Simulation summary

ReAlSi (P4/nmm, tetragonal) by PET-OMAD-S (machine-learned potential) => conventional cell volume 80.74 Å³, number of atoms in the cell 6
GaN by SevenNet-0 (machine-learned potential) => conventional cell volume (4 atoms) 46.99 Å³, volume per atom 11.75 Å³
Sr$_{2}$InSi (Amm2, orthorhombic) by HSEsol => conventional cell volume (8 atoms) 249.1 Å³
LuAgF$_{4}$ (P$\bar{6}$, hexagonal) by r2SCAN meta-GGA => conventional cell volume 222.5 Å³, number of formula units Z 3